Formula & Symmetry & Method & Remark & Magnetization M [Bohr magnetons per atom] \\
\hline
B2 F7 Rb1 & C2, monoclinic & r2SCAN0 & - & 0.0 \\
B2 Mo5 P1 & I4/mcm, tetragonal & PBE & - & 0.0 \\
RbClO4 & I41/amd & HSE06 & - & 0.0 \\
LiGdPt2P2 & P-3m1 & r2SCAN & - & 0.0 \\
Ga3 Ni5 & Cmmm, orthorhombic & r2SCAN & - & 0.0 \\
Ba1 Ir1 Mn1 O6 & Ima2, orthorhombic & r2SCAN+U & - & 0.0 \\
Au1 Ba2 & Pnma, orthorhombic & r2SCAN & - & 0.0 \\
Co2 Mn2 Si4 Th3 & Immm, orthorhombic & r2SCAN & - & 0.0 \\
I1 In1 O6 Zn1 & P312, trigonal & r2SCAN+rVV10 & - & 0.0 \\
sulfur tetrafluoride (SF$_{4}$) & Fdd2, orthorhombic & r2SCAN+D4 & - & 0.0 \\
antimony(V) oxide (Sb$_{2}$O$_{5}$) & C2/c, monoclinic & r2SCANh & - & 0.0 \\
H3 Ni2 Ta2 & P$\bar{4}$m2, tetragonal & r2SCAN & - & 0.0 \\
Rh1 Zr1 & Pnma, orthorhombic & r2SCAN & - & 0.0 \\
Ca2 Cd11 Pd6 & R$\bar{3}$m, rhombohedral & r2SCAN & - & 0.0 \\
RbTl2F3 & P4/mmm & r2SCAN & - & 0.0 \\
iron(II) tantalate (FeTa$_{2}$O$_{6}$) & Fddd, orthorhombic & PBE & - & 0.4 \\
Be1 Cr1 P4 & P2/m, monoclinic & r2SCAN & - & 0.0 \\
S3 Sc1 Tb1 & Pnma, orthorhombic & r2SCAN & 4f moments left out & 0.0 \\
Br6 Cs2 Cu1 Sc1 & Fm$\bar{3}$m, cubic & r2SCAN & - & 0.0 \\
lead chloride iodide (PbICl) & Pnma, orthorhombic & rev-vdW-DF2 & - & 0.0 \\
cesium peroxide (Cs$_{2}$O$_{2}$) & Immm, orthorhombic & r2SCAN+rVV10 & - & 0.0 \\
calcium niobium oxynitride (CaNbO$_{2}$N) & I4cm, tetragonal & r2SCAN & - & 0.0 \\
Ga1 K1 O6 Sn2 & C2/m, monoclinic & r2SCAN & - & 0.0 \\
Ho1 Ni1 P2 & I$\bar{4}$m2, tetragonal & r2SCAN & 4f moments left out & 0.0 \\
Mg1 P2 Zn2 & F$\bar{4}$3m, cubic & HSEsol & - & 0.0 \\
Rh1 V7 & Im$\bar{3}$m, cubic & r2SCAN & - & 0.0 \\
Ag1 Dy2 Rh1 & P4/mmm, tetragonal & r2SCAN & 4f moments left out & 0.0 \\
Ca2 S5 Zr2 & P$\bar{3}$m1, trigonal & r2SCAN & - & 0.0 \\
B1 Be1 Ta1 & P$\bar{6}$2m, hexagonal & PBE & - & 0.0 \\
P1 Ra2 & Pnma, orthorhombic & r2SCAN & - & 0.0 \\
Cl1 La3 Mg1 O5 & P4/nmm, tetragonal & r2SCAN & - & 0.0 \\
CsGe2I5 & Cmm2 & vdW-DF-cx & - & 0.0 \\